Computed values

SrPd2Si2 in I4/mmm by r2SCAN meta-GGA → unit cell volume (Z = 2) 185.5 Å³, volume per atom 18.55 Å³
CdTe in P42/mnm, no. 136 by r2SCAN meta-GGA → unit cell volume (8 atoms) 294.5 Å³